With r²SCAN, we obtain for tetragonal SnAg4Sb (space group #99) a minimum optical phonon frequency ω_min at the Γ point (imaginary modes negative) of 46.92 1/cm.
With GAM, we obtain for orthorhombic InNaH4 (space group #63) (remark: doubtful: it relaxed to a cell whose proportions differ from the given one's by over 8%) a minimum optical phonon frequency ω_min at the Γ point (imaginary modes negative) of 26.33 1/cm, an average electronic part of the relative permittivity of 2.708 and a n_∞ (orientational average) of 1.645.
Calculations on cubic USi3 (space group #221) (ε_biax = +1.5% in the (001) plane) with PBEsol yield a minimum optical phonon frequency ω_min at the Γ point (imaginary modes negative) of 176.5 1/cm.
Calculations on orthorhombic SnPd2Mg2 (space group #71) with PBEsol yield a minimum optical phonon frequency ω_min at the Γ point (imaginary modes negative) of 50.24 1/cm.
Calculations on MgLa2GeO6 (space group R-3) (at 5 GPa) with PBE0 yield a minimum optical phonon frequency ω_min at the Γ point (imaginary modes negative) of 39.21 1/cm.
With r²SCAN, we obtain for tetragonal Ag2RuSc2 (space group #139) a minimum optical phonon frequency ω_min at the Γ point (imaginary modes negative) of 107.0 1/cm.
With PET-OMAD-S (machine-learned potential), we obtain for Ta4NbW (space group C2/m) (+0.8% biaxial strain in the (010) plane) a minimum optical phonon frequency ω_min at the Γ point (imaginary modes negative) of 94.92 1/cm.
With r²SCAN, we obtain for trigonal Ga2Mn3VC2 (space group #156) a minimum optical phonon frequency ω_min at the Γ point (imaginary modes negative) of 91.55 1/cm.